Calculated properties

Task: estimate the r2SCAN with HSE06 band edges result for an Al-on-Ge substitution in thortveitite-type scandium pyrogermanate (remark: further charges may be stable; The perfect crystal gains by a distortion that a defect or a carrier set off in another calculation, so it is probably unstable at 0 K, and these numbers are for the undistorted form).
Answer: mean phonon energy Eph for capture of an electron by the 0 charge state 56 meV